Calculated properties

| Crystal | Symmetry | Theory | Reflection dip wavelength λ_dip [nm] | Reflectivity at the dip wavelength [%] |
|---|---|---|---|---|
| tetragonal GaZrSc₂ | P4/mmm, #123 | DFT (r2SCAN) | 420 | 47 |
| tetragonal PdCu₂SiTe₄ | I4̄2m, #121 | r2SCAN+rVV10 | 520 | 21 |
| SrWMnP2 | I-4m2 | DFT (r2SCAN) | 480 | 36 |
| cubic AuNi₄Zr | F4̄3m, #216 | DFT (r2SCAN) | 440 | 45 |